[HSE06] SrCeN2 in P4/mmm: calculated Eg^dir = 0.72 eV
[HSE06] LiTlF4 in No. 88: calculated Eg^dir = 4.74 eV
[HSE06] Ba2MnBi2 in No. 72: calculated Eg^dir = 1.03 eV
[HSE06] Cs2CaYBr6 in No. 164: calculated Eg^dir = 1.59 eV